Simulation summary

formula	symmetry	method	bulk modulus [GPa]
NiSbO$_{4}$	No. 109	DFT-r2SCAN	196
SrIr$_{4}$Si$_{3}$	No. 123	DFT-r2SCAN	138
InIrF$_{6}$	No. 12	r2SCAN+rVV10	54
Mg$_{2}$Zn$_{3}$Sn	No. 194	DFT-r2SCAN	56
Li$_{25}$PdTe$_{13}$	No. 47	DFT-r2SCAN	28
YHfNi	No. 63	r2SCAN+rVV10	84
Mn$_{2}$Se$_{2}$S	No. 166	r2SCAN+rVV10	42
Ba$_{2}$BiCoO$_{6}$	No. 139	r2SCAN+U	119
HfZrTi$_{2}$N$_{4}$	No. 139	PET-OMAD-S (machine-learned potential)	267
GaVO$_{4}$	No. 82	DFT-r2SCAN	9
Pd$_{2}$Au$_{3}$Sn$_{8}$	No. 10	DFT-r2SCAN	77
LaSbO$_{4}$	No. 14	DFT-r2SCAN	149
ScNi$_{2}$Pd	No. 123	DFT-r2SCAN	161
HoCo2B2	I4/mmm	DFT-r2SCAN	157
Ag$_{4}$Sn$_{3}$Se$_{8}$	No. 166	r2SCAN+rVV10	61
NaY3Se4	R-3m	DFT-r2SCAN	56
Sc2TiZnN	P4/mmm	DFT-PBEsol	131
Ca$_{2}$Pd$_{4}$CuGa$_{3}$	No. 115	DFT-r2SCAN	98
BaBeSi	No. 194	DFT-r2SCAN	50
Mn$_{2}$ZnAs$_{2}$	No. 72	DFT-r2SCAN	50
HfTiZn4	F-43m	DFT-r2SCAN	120
Ti$_{3}$Ir$_{2}$CuGaAl$_{2}$	No. 38	DFT-r2SCAN	178
Pr$_{2}$CBr	No. 194	DFT-r2SCAN	69
Zn7STe6	I-4m2	PET-OMat-S (machine-learned potential)	45